r2SCAN gives BaLaRe2N6 (P4/mmm) a net magnetic moment of 0.00 μB per formula unit.

HSE06 gives ilmenite NiTiO3 (R-3) (remark: in its own antiferromagnetic order) a net magnetic moment of 0.00 μB per formula unit.

r2SCAN gives HfNi5 (F-43m, #216) a net magnetic moment of 1.49 μB per formula unit.

r2SCAN+rVV10 predicts that Rh3Ga2Pb (P6/mmm, #191) has a net magnetic moment of 0.00 μB per formula unit.

LDA predicts that MnFeAl2 (P4/mmm, #123) (remark: other calculations of this phase find no net moment) has a net magnetic moment of 2.35 μB per formula unit.

r2SCAN predicts that Ni10Ir5OsTe32 (C2, #5) has a net magnetic moment of 0.00 μB per formula unit.

vdW-DF-cx predicts that Be2TeSe (P-4m2) has a net magnetic moment of 0.00 μB per formula unit.

r2SCAN gives CeCoGe2 (Cmcm, #63) a net magnetic moment of 0.00 μB per formula unit.

r2SCAN predicts that Ag4MoO4 (I-4, #82) has a net magnetic moment of 0.00 μB per formula unit.

r2SCAN+U gives LiCoP3O9 (P212121) a net magnetic moment of 3.00 μB per formula unit.

r2SCAN gives Ga2TiO2 (P2/m) (remark: the magnetic order is undecided) a net magnetic moment of 0.14 μB per formula unit.

r2SCAN predicts that silver niobate (AgNbO3) (Pmc21, #26) has a net magnetic moment of 0.00 μB per formula unit.

r2SCAN+rVV10 gives LiMg6CoTa4O18 (P3, #143) a net magnetic moment of 0.00 μB per formula unit.

r2SCAN+U gives Na2Ni2TeO6 (C2/m, #12) a net magnetic moment of 0.00 μB per formula unit.

PBE+D3(BJ) gives VSn4S9Se (P3m1, #156) (remark: another spin order may be lower) a net magnetic moment of 1.02 μB per formula unit.

r2SCAN predicts that V4CH3 (R-3m, #166) has a net magnetic moment of 1.06 μB per formula unit.

r2SCAN predicts that Sr2Ta2O7 (Pnnm) has a net magnetic moment of 0.00 μB per formula unit.

r2SCAN predicts that Ca3Y2Sb3O14 (C2/m, #12) has a net magnetic moment of 1.00 μB per formula unit.

r2SCAN predicts that KLi2AlF6 (P312) has a net magnetic moment of 0.00 μB per formula unit.

LAK gives NiPt (P2) a net magnetic moment of 1.27 μB per formula unit.

RPBE gives MnHgS2 (P-4m2, #115) (remark: not the ground state) a net magnetic moment of 4.99 μB per formula unit.

r2SCAN+rVV10 predicts that GaThN (P4/nmm, #129) has a net magnetic moment of 0.00 μB per formula unit.

r2SCAN+rVV10 gives Ti14V8SiCH3Se42 (P3, #143) (remark: the magnetic order is undecided) a net magnetic moment of 12.00 μB per formula unit.

v2-sregTM predicts that triiron silicide (Fe3Si) (P63/mmc, #194) has a net magnetic moment of 6.00 μB per formula unit.